{"compound": "Ho2AlSi2", "space_group": "Immm", "system": "(121) surface, ending in Ho over Si", "method": "r²SCAN", "surface energy [J m-2]": 1.25}
{"compound": "hafnium tin oxide (HfSnO4)", "space_group": "P2/c, No. 13", "system": "(111) face", "method": "r²SCAN", "surface energy [J m-2]": 1.47}
{"compound": "perovskite CaPbO3", "system": "(001) face", "method": "r²SCAN", "surface energy [J m-2]": 1.15}
{"compound": "Ta2Co6B", "space_group": "Fm-3m", "system": "(111) surface, 12.7 Å film", "method": "MACE-MPA-0 (machine-learned potential)", "surface energy [J m-2]": 2.45}
{"compound": "Bi2Se2Te", "space_group": "Immm, No. 71", "system": "(100) face, 6.4 Å film", "method": "LDA", "remark": "doubtful: it includes the strain energy of another functional's geometry", "surface energy [J m-2]": 0.62}
{"compound": "BiMg2O2(PO4)", "space_group": "Pnma, No. 62", "system": "(111) face", "method": "r²SCAN", "remark": "perhaps lowered by a distortion", "surface energy [J m-2]": 0.99}
{"compound": "barium tantalum oxide (BaTaO3)", "space_group": "Pm-3m, No. 221", "system": "(221) face", "method": "r²SCAN", "surface energy [J m-2]": 1.32}
{"compound": "calcium nickel carbide (CaNiC)", "space_group": "P42/mmc, No. 131", "system": "(102) face", "method": "r²SCAN", "surface energy [J m-2]": 1.28}
{"compound": "intermetallic Mg4MnPd5", "space_group": "P4/mmm, No. 123", "system": "(110) face, 4.3 Å film", "method": "r²SCAN", "remark": "not the ground state", "surface energy [J m-2]": 1.27}
{"compound": "intermetallic Mn5Co", "space_group": "Cmmm, No. 65", "system": "(110) face, outermost layer a half-occupied layer of Mn, subsurface Mn, Mn and Co", "method": "r²SCAN", "surface energy [J m-2]": 1.87}
{"compound": "intermetallic NbAu", "space_group": "Cmme, No. 67", "system": "(100) face, 7.2 Å film", "method": "SevenNet-l3i5 (machine-learned potential)", "remark": "doubtful", "surface energy [J m-2]": 1.08}
{"compound": "TiSbTe", "space_group": "Immm, No. 71", "system": "(100) face, 11.1 Å film", "method": "r2SCAN+SOC", "remark": "doubtful: it includes the strain energy of another functional's geometry", "surface energy [J m-2]": 0.99}